{"compound": "C₁₄H₁₀N₂O₂", "space_group": "No. 2", "method": "r²SCAN+rVV10", "volume of the conventional unit cell [Å³]": 533.1, "number of atoms in the cell": 56, "volume per atom [Å³]": 9.520}
{"compound": "CsKPdF₆", "space_group": "No. 216", "method": "DFT (PBEsol)", "volume of the conventional unit cell [Å³]": 654.1, "number of atoms in the cell": 36}
{"compound": "BiZnF₆", "space_group": "No. 148", "method": "DFT (PBEsol)", "volume of the conventional unit cell (hexagonal axes) [Å³]": 407.0, "number of atoms in the cell": 24, "volume per atom [Å³]": 16.96}
{"compound": "Sc₃Ru₂Tl", "space_group": "No. 123", "method": "DFT (PBEsol)", "volume of the conventional unit cell [Å³]": 107.9, "number of formula units Z": 1, "volume per atom [Å³]": 17.98}
{"compound": "Nb₄P₄Se₃S", "space_group": "No. 5", "method": "SevenNet-0 (machine-learned potential)", "volume of the conventional unit cell [Å³]": 429.0, "number of formula units Z": 2}
{"compound": "NbS", "space_group": "No. 109", "method": "r2SCAN meta-GGA", "volume of the conventional unit cell (Z = 4) [Å³]": 125.0}
{"compound": "InAl4N4Sb", "space_group": "I-4", "method": "PET-MAD-S 1.6 (machine-learned potential)", "volume of the conventional unit cell (Z = 2) [Å³]": 280.6, "volume per atom [Å³]": 14.03}
{"compound": "PdRh₂Ga₃", "space_group": "No. 123", "method": "r2SCAN meta-GGA", "volume of the conventional unit cell [Å³]": 83.41, "number of atoms in the cell": 6}
{"compound": "Pd₃Ni₃Sn₂", "space_group": "No. 25", "method": "DFT (PBE)", "volume of the conventional unit cell (Z = 1) [Å³]": 121.3, "volume per atom [Å³]": 15.17}
{"compound": "Au₄AgGa", "space_group": "No. 65", "method": "HSE06 hybrid DFT", "volume of the conventional unit cell (12 atoms) [Å³]": 207.2, "volume per atom [Å³]": 17.27}
{"compound": "LiZn₂AlO₄", "space_group": "No. 121", "method": "AM05", "volume of the conventional unit cell [Å³]": 176.5, "number of atoms in the cell": 16, "volume per atom [Å³]": 11.03}
{"compound": "Ac₂MgZn₃Ge₄", "space_group": "No. 115", "method": "r²SCAN+rVV10", "volume of the conventional unit cell [Å³]": 213.7, "number of atoms in the cell": 10}
{"compound": "NO₃Br", "space_group": "No. 36", "method": "r²SCAN+D4", "volume of the conventional unit cell [Å³]": 324.4, "number of atoms in the cell": 20}
{"compound": "Li₂MgCdHfO₅", "space_group": "No. 8", "method": "r2SCAN meta-GGA", "volume of the conventional unit cell [Å³]": 628.2, "number of formula units Z": 6}
{"compound": "cubic SrF₂", "space_group": "No. 225", "method": "DFT (PBE)", "volume of the conventional unit cell [Å³]": 201.5, "number of formula units Z": 4, "volume per atom [Å³]": 16.79}
{"compound": "inverse trirutile Cr₂WO₆", "space_group": "No. 136", "method": "r²SCAN+rVV10", "volume of the conventional unit cell (18 atoms) [Å³]": 184.7, "volume per atom [Å³]": 10.26}